DFT results

At the r2SCAN level, CaMnSi (P4/nmm) shows a Vzz(Ca) of 0.199 ×10²¹ V/m², a quadrupole asymmetry parameter for calcium of 0.00, a Ca quadrupolar coupling constant CQ (absolute value) of 0.196 MHz, a highest Ca NQR frequency of 0.042 MHz, a Vzz(Mn) of 1.61 ×10²¹ V/m² and a quadrupole asymmetry parameter for manganese of 0.00.
At the r2SCAN+rVV10 with HSE06 band edges level, Al_Ga in GaAl2Sb3 (Cc) (growth conditions giving the lowest defect formation energy) shows a ΔHf (EF = E_VBM + Eg/2) of 0.02 eV.
According to G₀W₀@r2SCAN, InPS4 (I-4) has an offset of the lowest direct bandgap above the fundamental bandgap in one-shot GW before excitonic corrections of 0.18 eV.
According to HSE06, barium hexafluoropalladate (Fm-3m) has a formation energy from the elements of -2.44 eV per atom.
According to r2SCAN, Pd8InSe2 (Cm) has a plasma energy of 2.78 eV, a Fermi-surface rms average of vF of 3.27 ×10⁵ m/s, a product of electrical resistivity ρ and carrier mean free path λ of 22.1 ×10⁻¹⁶ Ω m², a minimum plasma frequency of 2.55 eV, a max. plasma freq. of 3.09 eV and a product of resistivity and electron mean free path along the most favourable axis of 18.9 ×10⁻¹⁶ Ω m².
At the r2SCAN level, monoclinic Ga2S3 (Cc) (at 300 K) shows a κ_lat of 8.6 W m-1 K-1, an isotope-pure lattice thermal conductivity (LTC) of 8.7 W m-1 K-1, a polycrystalline lattice thermal conductivity (100 nm grain size) of 4.5 W m-1 K-1, a thermal diffusivity α (lattice only) of 5.1 mm²/s, an isochoric heat capacity per unit volume of 1.68 MJ/(m³ K) and a heat-capacity-weighted anharmonic linewidth-to-frequency ratio in percent of 0.92.
According to r2SCAN, Pb2(BO3)Br (P321) (calculated at 300 K) has a cubic anharmonicity of the forces at classical thermal amplitudes as a percentage of the harmonic term of 17.
At the r2SCAN+U level, MgMnSc2O6 (R-3) shows a bulk modulus of 144 GPa.
At the r2SCAN+rVV10 level, Cs3SnS3 (C2/c) shows an atomic volume of 35.5 Å^3/atom.
At the r2SCAN+U level, Rb2NaVF6 (R-3m) shows a Nv at 300 K of 1.8e+21 cm^-3 and a VB1–VB2 splitting in the spin channel of the VBM of 0.00 eV.
According to r2SCAN, a disordered solid solution of Y2O2.812Se0.188 (Ia-3) has a formation energy from the elements of -3.67 eV per atom.
According to r2SCAN, ordered SrRh2Sn1.5Ge0.5 (P-4m2) has a density of states at the Fermi level of 0.47 per eV per atom.
At the r2SCAN level, a Schottky pair in rock-salt strontia (remark: not checked against measurements) shows a ΔEf in the infinite-separation limit with full formal charges of 5.03 eV.
According to r2SCAN+rVV10, PaHCl2 (P6_3/mmc) has an ε″ (interband, 0.5 eV) of 8.0, an ε″ (interband, 0.75 eV) of 11, an ε″ (interband, 1 eV) of 18, an ε″ (interband, 1.25 eV) of 5.4, an ε″ (interband, 1.5 eV) of 2.7 and an ε″ (interband, 2 eV) of 1.2.
At the r2SCAN+rVV10 level, Pnnm FeAs2(001) on I-42d CuInS2(101) shows a work of separation W_sep of 1.24 J/m2, a shortest interatomic distance across the interface of 2.21 angstrom and an interface dipole (ID) of -0.598 eV.
At the r2SCAN+rVV10 with HSE06 band edges level, the KYS2(10-14) [R-3m]/SrTiO3(110) [Pm-3m] heterojunction shows a valence band lineup (KYS2 measured from SrTiO3) of 1.87 eV and a conduction band lineup (KYS2 measured from SrTiO3) of 1.79 eV.